DFT results

Compound, Space group, Theory, Result
Sc₄Sn₂CN, P-3m1, r2SCAN meta-GGA, bulk modulus B 108 GPa
C9H5O5Re, P-1, r²SCAN+rVV10, number of electrons in occupied 5d states per Re atom 5.7; centre of gravity of the occupied Re 5d states with respect to the top of the valence band -2.11 eV; number of electrons in occupied 1s states per H atom 0.6; centre of gravity of the occupied H 1s states with respect to the top of the valence band -6.58 eV; number of electrons in occupied 2p states per C atom 2.5; centre of gravity of the occupied C 2p states with respect to the top of the valence band -5.10 eV
Fe₃Ni₂Ir, Cmmm, r2SCAN meta-GGA, net magnetization 0.00 μB per atom
Sc₆Al₂ON, Fm-3m, r2SCAN meta-GGA, mean net atomic charge of Sc from Bader analysis 1.38 e; mean net atomic charge of Al from Bader analysis -2.30 e; mean net atomic charge of O from Bader analysis -1.59 e; mean net atomic charge of N from Bader analysis -2.10 e